Calculated properties

## trigonal strontium aluminum ruthenium oxide SrAlRuO6 (P312)
r2SCAN meta-GGA results
energy above the convex hull: 114 meV/atom
crystal binding energy relative to isolated atoms: 5.22 eV per atom
mass density: 4.43 g cm⁻³

## tetragonal thallium uranium oxide Tl2UO4 (I4/mmm)
r2SCAN meta-GGA results
energy above the convex hull: 13 meV/atom
crystal binding energy relative to isolated atoms: 5.26 eV per atom
mass density: 8.98 g cm⁻³
energy of formation including the spin-orbit interaction: -2.237 eV per atom

## monoclinic (NH4)2Pd(C2O4)2·2H2O (P21/c)
r2SCAN+rVV10 results
energy above the convex hull: 79 meV/atom
crystal binding energy relative to isolated atoms: 4.41 eV per atom
mass density: 2.26 g cm⁻³

## Ga4SiSe7 (Pc)
r2SCAN+rVV10 results
energy above the convex hull: 89 meV/atom
crystal binding energy relative to isolated atoms: 3.54 eV per atom
mass density: 4.59 g cm⁻³

## orthorhombic cesium nickel iron sulfide Cs2NiFeS4 (Fddd)
r2SCAN+rVV10 results
energy above the convex hull: 48 meV/atom
crystal binding energy relative to isolated atoms: 3.91 eV per atom
mass density: 3.74 g cm⁻³

## K3Cd2ZnF9 (P-3m1)
r2SCAN meta-GGA results
energy above the convex hull: 18 meV/atom
crystal binding energy relative to isolated atoms: 3.67 eV per atom
mass density: 4.12 g cm⁻³

## orthorhombic TaO(AsO4) (Pnma)
r2SCAN meta-GGA results
energy above the convex hull: 9 meV/atom
crystal binding energy relative to isolated atoms: 5.79 eV per atom
mass density: 5.05 g cm⁻³
energy of formation including the spin-orbit interaction: -2.214 eV per atom

## triclinic C12H16N2O5 (P-1)
r2SCAN+rVV10 results
energy above the convex hull: 138 meV/atom
crystal binding energy relative to isolated atoms: 4.80 eV per atom
mass density: 1.50 g cm⁻³

## cubic francium holmium silver bromide Fr2HoAgBr6 (Fm-3m)
r2SCAN+rVV10 results
remark: 4f levels left out
energy above the convex hull: 0.0 meV/atom
mass density: 5.72 g cm⁻³
energy of formation including the spin-orbit interaction: -1.800 eV per atom

## triclinic K2Mo4O13
r2SCAN meta-GGA results
energy above the convex hull: 15 meV/atom
crystal binding energy relative to isolated atoms: 5.39 eV per atom
mass density: 3.91 g cm⁻³

## tetragonal rubidium europium chloride Rb2EuCl4 (I4/mmm)
r2SCAN+rVV10 results
energy above the convex hull: 81 meV/atom
crystal binding energy relative to isolated atoms: 3.78 eV per atom
mass density: 3.08 g cm⁻³

## monoclinic alite (Ca3SiO5) (Cm)
r2SCAN meta-GGA results
energy above the convex hull: 56 meV/atom
crystal binding energy relative to isolated atoms: 6.04 eV per atom
mass density: 3.19 g cm⁻³
observed: Ca3SiO5 (hatrurite, R3m): density = 3.02 g/cm³

## ZnCoCm2O6 (R-3)
r2SCAN+U results
remark: One compound that might be among its lowest competing phases, Co3Cm4O10 (structure by analogy, space group P2_1/c, with 68 atoms in its primitive cell), went uncalculated, so the energy above the hull may be too low
energy above the convex hull: 78 meV/atom

## monoclinic CuP2TeO8 (P21/m)
r2SCAN meta-GGA results
energy above the convex hull: 22 meV/atom
crystal binding energy relative to isolated atoms: 4.73 eV per atom
mass density: 4.17 g cm⁻³
energy of formation including the spin-orbit interaction: -1.752 eV per atom

## monoclinic C2H10F10N2Np2 (C2/c)
r2SCAN+rVV10 results
energy above the convex hull: 31 meV/atom
crystal binding energy relative to isolated atoms: 4.58 eV per atom
mass density: 5.00 g cm⁻³
energy of formation including the spin-orbit interaction: -1.997 eV per atom

## trigonal Mg4ZnO4(OH)2 (P-3m1)
r2SCAN+rVV10 results
energy above the convex hull: 27 meV/atom
crystal binding energy relative to isolated atoms: 4.72 eV per atom
mass density: 3.78 g cm⁻³